Calculated properties

dielectric-dependent PBE0 gives the amorphous Al0.8Ta0.2O1.24N0.31/4H-SiC insulator-semiconductor interface (remark: a learned potential made the glass) a computed band gap of the dielectric of 5.806 eV. dielectric-dependent PBE0 gives the amorphous P0.9Pr0.1O2.4/GaN insulator-semiconductor interface (remark: a learned potential made the glass; 4f levels left out) a computed band gap of the dielectric of 9.456 eV. dielectric-dependent PBE0 gives the amorphous La0.9Hf0.1O1.55/4H-SiC insulator-semiconductor interface (remark: a learned potential made the glass) a computed band gap of the dielectric of 5.16 eV.